{"formula": "TaTiCSi", "sg": "P4/mmm", "xc": "MACE-MPA-0 (machine-learned potential)", "unit cell volume [Å³]": 54.48, "number of atoms in the cell": 4}
{"formula": "Ba3AgCu2S3F3", "sg": "Pmmn", "xc": "DFT (r2SCAN)", "cell volume V [Å³]": 474.5, "number of formula units Z": 2}
{"formula": "VGeAs", "sg": "I4mm", "xc": "PET-OMAD-S (machine-learned potential)", "cell volume [Å³]": 86.41, "number of atoms in the cell": 6, "volume per atom [Å³]": 14.40}
{"formula": "V12IrPt3", "sg": "Pmmm", "xc": "DFT (r2SCAN)", "cell volume (16 atoms) [Å³]": 218.6}